Computed values

r²SCAN + spin-orbit coupling run on monoclinic Ge1 N4 Si1 Zn2 (P21, #4), electron carriers finished: Seebeck coefficient at 300 K and a carrier concentration of 1e+18 cm⁻³ = -327 μV K⁻¹, Seebeck coefficient at 300 K and a carrier concentration of 1e+19 cm⁻³ = -146 μV K⁻¹, Seebeck coefficient at 300 K and a carrier concentration of 1e+20 cm⁻³ = -40 μV K⁻¹
r²SCAN + spin-orbit coupling run on chalcopyrite Ga2SbAs, electron carriers (remark: The undoped crystal's own electrons and holes change the coefficient by 10 μV/K or more up to 10¹⁸ per cm³ at 900 K, and the second set's often at heavier doping and lower temperature too. Those values hang on the gap, and on giving electrons and holes the same relaxation time. r2SCAN usually makes a gap too narrow. HSE06 gives these bands a gap of 0.97 eV) finished: Seebeck coefficient at 300 K and a carrier concentration of 1e+18 cm⁻³ = -117 μV K⁻¹, Seebeck coefficient at 300 K and a carrier concentration of 1e+19 cm⁻³ = -102 μV K⁻¹, Seebeck coefficient at 300 K and a carrier concentration of 1e+20 cm⁻³ = -81 μV K⁻¹
r²SCAN + spin-orbit coupling run on orthorhombic K1 Na1 S1 (Pnma, #62), electron carriers finished: Seebeck coefficient at 300 K and a carrier concentration of 1e+18 cm⁻³ = -345 μV K⁻¹, Seebeck coefficient at 300 K and a carrier concentration of 1e+19 cm⁻³ = -161 μV K⁻¹, Seebeck coefficient at 300 K and a carrier concentration of 1e+20 cm⁻³ = -45 μV K⁻¹
r²SCAN + spin-orbit coupling run on tetragonal Ag2 Mg1 Sn1 Te4 (I-4, #82), holes (remark: The undoped crystal's own electrons and holes change the coefficient by 10 μV/K or more up to 10¹⁸ per cm³ at 600 K and up to 10¹⁹ at 900 K, and the second set's often at heavier doping and lower temperature too. Those values, of which some even have their sign reversed, hang on the gap, and on giving electrons and holes the same relaxation time. r2SCAN usually makes a gap too narrow. HSE06 gives these bands a gap of 0.89 eV) finished: Seebeck coefficient at 300 K and a carrier concentration of 1e+18 cm⁻³ = 442 μV K⁻¹, Seebeck coefficient at 300 K and a carrier concentration of 1e+19 cm⁻³ = 259 μV K⁻¹, Seebeck coefficient at 300 K and a carrier concentration of 1e+20 cm⁻³ = 113 μV K⁻¹, Seebeck coefficient at 300 K and a carrier concentration of 1e+21 cm⁻³ = 38 μV K⁻¹
r²SCAN + spin-orbit coupling run on HgS (P63/m), holes (remark: The undoped crystal's own electrons and holes change the coefficient by 10 μV/K or more up to 10¹⁸ per cm³ at 300 K, up to 10¹⁹ at 600 K and up to 10²⁰ at 900 K, and the second set's often at heavier doping and lower temperature too. Those values, of which some even have their sign reversed, hang on the gap, and on giving electrons and holes the same relaxation time. r2SCAN usually makes a gap too narrow. HSE06 gives these bands a gap of 0.67 eV) finished: Seebeck coefficient at 300 K and a carrier concentration of 1e+18 cm⁻³ = 209 μV K⁻¹, Seebeck coefficient at 300 K and a carrier concentration of 1e+19 cm⁻³ = 191 μV K⁻¹, Seebeck coefficient at 300 K and a carrier concentration of 1e+20 cm⁻³ = 68 μV K⁻¹
r²SCAN + spin-orbit coupling run on wurtzite-derived ZnTiN2, holes finished: Seebeck coefficient at 300 K and a carrier concentration of 1e+18 cm⁻³ = 698 μV K⁻¹, Seebeck coefficient at 300 K and a carrier concentration of 1e+19 cm⁻³ = 499 μV K⁻¹, Seebeck coefficient at 300 K and a carrier concentration of 1e+20 cm⁻³ = 303 μV K⁻¹, Seebeck coefficient at 300 K and a carrier concentration of 1e+21 cm⁻³ = 120 μV K⁻¹
r²SCAN + spin-orbit coupling run on pyrochlore La2Sn2O7, holes finished: Seebeck coefficient at 300 K and a carrier concentration of 1e+18 cm⁻³ = 684 μV K⁻¹, Seebeck coefficient at 300 K and a carrier concentration of 1e+19 cm⁻³ = 486 μV K⁻¹, Seebeck coefficient at 300 K and a carrier concentration of 1e+20 cm⁻³ = 291 μV K⁻¹, Seebeck coefficient at 300 K and a carrier concentration of 1e+21 cm⁻³ = 117 μV K⁻¹
HSE06 + spin-orbit coupling run on BaSrMgSi2O7 (P21), electrons finished: Seebeck coefficient at 300 K and a carrier concentration of 1e+18 cm⁻³ = -392 μV K⁻¹, Seebeck coefficient at 300 K and a carrier concentration of 1e+19 cm⁻³ = -203 μV K⁻¹, Seebeck coefficient at 300 K and a carrier concentration of 1e+20 cm⁻³ = -63 μV K⁻¹